Simulation summary

According to PBEsol+DMFT, CoPtAl2 (P21) (+1.5% uniaxial strain along [100], other dimensions held) has an electronic specific heat coefficient of 12.644 mJ/(mol K²).
At the PBEsol+DMFT level, Ta4CrFe3 (P4/mmm, tetragonal) shows an electronic specific heat coefficient of 40.200 mJ/(mol K²).
At the PBEsol+DMFT level, TiBiS2 (P-6m2) (+1.8% shear strain between [11-20] and [0001]) shows an electronic specific heat coefficient of 12.680 mJ/(mol K²).
According to PBEsol+DMFT, MgCu2-type LaCo2 has an electronic specific heat coefficient of 19.236 mJ/(mol K²).
According to PBEsol+DMFT, the L12 PtNi3 (111) surface (8.3 Å film) has an electronic specific heat coefficient of 80.56 mJ/(mol K²).
At the PBEsol+DMFT level, VTe2 (R3m) shows an electronic specific heat coefficient of 17.841 mJ/(mol K²).
According to PBEsol+DMFT, Co4GaSe8 (F-43m, cubic) has an electronic specific heat coefficient of 25.99 mJ/(mol K²).
At the PBEsol+DMFT level, Mo2CrRuN4 (P-3m1) shows an electronic specific heat coefficient of 23.304 mJ/(mol K²).
According to PBEsol+DMFT, the Ti2TaBi (110) surface (P4/mmm, tetragonal) (4.9 Å film) has an electronic specific heat coefficient of 20.512 mJ/(mol K²).
According to PBEsol+DMFT, Ti4NbV3Si4 (I-42m) has an electronic specific heat coefficient of 23.92 mJ/(mol K²).
At the PBEsol+DMFT level, the (101) surface of Ru2CoAl2 (I4/mmm) (9.0 Å film) shows an electronic specific heat coefficient of 71.35 mJ/(mol K²).
According to PBEsol+DMFT, Sc3FeO (Pm-3m, cubic) (-1% biaxial strain in the (111) plane) has an electronic specific heat coefficient of 69.25 mJ/(mol K²).
According to PBEsol+DMFT, the Ti3Ru (010) surface (Cmcm, orthorhombic) (4.4 Å film) has an electronic specific heat coefficient of 16.752 mJ/(mol K²).
At the PBEsol+DMFT level, V2Re2S3Te5 (P3m1, trigonal) (on the lattice of Mo2Re2S3Te5) shows an electronic specific heat coefficient of 64.70 mJ/(mol K²).
According to PBEsol+DMFT, Mg2YRu2 (I4/mmm, tetragonal) has an electronic specific heat coefficient of 22.345 mJ/(mol K²).
At the PBEsol+DMFT level, CoAl6Ge2 (P-62c, hexagonal) shows an electronic specific heat coefficient of 15.687 mJ/(mol K²).